Q: What does PBEsol give for NaMnSb (P4/nmm) (remark: not the ground state)?
A: The unit cell volume is 149.9 Å³ and the number of atoms in the cell is 6.

Q: What does r2SCAN give for ScAg₂SbS₄ (P2/m)?
A: The unit cell volume is 162.6 Å³ and the number of formula units Z is 1.

Task: estimate the EAM (force field) result for L11 PdAg.
Answer: conventional cell volume (hexagonal axes) 94.14 Å³ and number of formula units Z 3

Q: What does OFR2 give for ZrCu2Sn (P63/mmc)?
A: The unit cell volume is 132.5 Å³, the number of formula units Z is 2 and the volume per atom is 16.56 Å³.